Calculated properties

When InGa3PSb3 (space group P3m1) is calculated with GAM, the unit-cell volume is 243.6 Å³ and the number of atoms in the cell is 8.
We ran DFT-LDA on Na5Li3Te4 (space group P-43m, #215) and found that its unit cell volume is 325.5 Å³, its number of atoms in the cell is 12 and its volume per atom is 27.12 Å³.